PBEsol run on PbSn2HgSe4 [Imma], Imma chemical order, 46% hetero-pairs (remark: doubtful) finished: DOS near E_F (about ±0.4 eV) = 0.304 states/eV per atom
r2SCAN run on NbNiPt [Pmmm], 1:1 superlattice finished: DOS near E_F (about ±0.4 eV) = 0.670 states/eV per atom
AM05+SOC run on Hf5FeS6 [P-31m] (remark: not the ground state) finished: DOS near E_F (about ±0.4 eV) = 0.538 states/eV per atom, maximum atom-resolved spin moment = 2.818 μB, largest single-atom μ_orb (magnitude) = 0.176 μB
PBEsol run on Ca2Cu3O5 [Cmmm], barium atom occupying a calcium lattice site (Ba_Ca), 1 out of 8 finished: DOS near E_F (about ±0.4 eV) = 0.267 states/eV per atom
PBEsol run on WZr4TiN6 [P4mm] finished: DOS near E_F (about ±0.4 eV) = 0.423 states/eV per atom
LDA run on K2NbRuO6 [Fm-3m], nitrogen atom occupying an oxygen lattice site (N_O), 1 out of 24 finished: DOS near E_F (about ±0.4 eV) = 0.423 states/eV per atom
r2SCAN run on Y3Cu4As4 [Immm] finished: DOS near E_F (about ±0.4 eV) = 0.379 states/eV per atom
PBEsol run on Hf3Nb5Ru4 [I4/mmm], under uniaxial strain of +2% in the [001] direction, other dimensions fixed finished: DOS near E_F (about ±0.4 eV) = 0.826 states/eV per atom, E(ε) − E(0) = 4.915 meV atom⁻¹, uniaxial stress σ (positive in tension) = 4.483 GPa
r2SCAN run on Ca5Mg4Al [P4/mmm], neutral vacant calcium site (Vac_Ca) (site 1 of 3), 40 atoms per supercell finished: DOS near E_F (about ±0.4 eV) = 0.708 states/eV per atom
HISS run on PtPd3Bi8 [R-3] finished: DOS near E_F (about ±0.4 eV) = 0.351 states/eV per atom
PBEsol run on LaWO4 [I41/a] (remark: doubtful: the average over energy may be far from the value at the Fermi level itself, and can even change the other way) finished: DOS near E_F (about ±0.4 eV) = 0.563 states/eV per atom
r2SCAN+rVV10 run on PbSnS2 [P3m1], neutral hydrogen at an interstitial site (H_i), 36 atoms per supercell finished: DOS near E_F (about ±0.4 eV) = 0.163 states/eV per atom
optB88-vdW run on Hf2TaSnS8 [P3m1], Ti substituting for Hf (site 2 of 2), 1 in 8 finished: DOS near E_F (about ±0.4 eV) = 0.219 states/eV per atom
PBEsol run on Ti2GeN [R-3m], silicon atom occupying a germanium lattice site (Si_Ge), 1 out of 7 finished: DOS near E_F (about ±0.4 eV) = 0.654 states/eV per atom
r2SCAN run on HfZrCr4 [F-43m], Sc substituting for Hf, 1 in 4 finished: DOS near E_F (about ±0.4 eV) = 0.788 states/eV per atom
SG4 run on Ga2AlN2As [P3m1], at p = 6 GPa finished: DOS near E_F (about ±0.4 eV) = 0.166 states/eV per atom